Calculated properties

formula; space group; theory; remark; result
Ca2 Ge3 Mg1 Pt4; P-4m2; rev-vdW-DF2; -; "cell volume V 192.1 Å³; number of atoms in the cell 10"
U2SO3Cl4; R3m; HSE06+D3(BJ); -; "unit cell volume (hexagonal axes) 632.9 Å³; number of atoms in the cell 30; volume per atom 21.10 Å³"
Mg2RhAg; P4/mmm; r²SCAN; -; "cell volume V 65.12 Å³; number of formula units Z 1"
B3 In2; C2/m; r²SCAN; -; "conventional cell volume (160 atoms) 2523 Å³; volume per atom 15.77 Å³"
Au2 Re1 Ti3; P4/mmm; HISS; -; volume of the unit cell (Z = 1) 98.64 Å³
Zn2SnMg2Se5; I4mm; MACE-MPA-0 (machine-learned potential); -; "conventional cell volume 440.0 Å³; number of atoms in the cell 20"
Au1 Ga1 O2; P4mm; r2SCAN+rVV10; -; conventional cell volume (4 atoms) 55.38 Å³
AlB3N4; Pm; PET-OMat-S (machine-learned potential); -; unit-cell volume (8 atoms) 61.60 Å³
Mo1 Re1 S8 Ti1 W1; Pmm2; GFN1-xTB (tight binding); doubtful: it relaxed to a cell whose proportions differ from the given one's by over 8%; "unit cell volume (Z = 1) 200.8 Å³; volume per atom 16.73 Å³"
B8 Cr1 Mo1 Ti2; R3m; r²SCAN; -; "unit cell volume (hexagonal axes) 306.7 Å³; number of atoms in the cell 36"
LuAlH6; Fm-3m; r²SCAN; -; "cell volume 418.7 Å³; number of atoms in the cell 32"
RhGe3P3; Cm; r²SCAN; -; unit cell volume (Z = 2) 250.6 Å³